Computed values

- KCuZrTe3 (space group Cmcm), temperature: 300, doping: 20: r²SCAN with spin-orbit coupling electron m*_cond at n = 10²⁰ cm⁻³ and 300 K 0.37 m_e, n-type PF_max (300 K, τ = 10 fs) 18.7 μW/(cm K²), doping-optimised n-type power factor along the most favourable axis at room temperature for a 10 fs scattering time 59.1 μW/(cm K²), transport effective mass of holes for p = 10²⁰ cm⁻³ at room temperature 0.38 m_e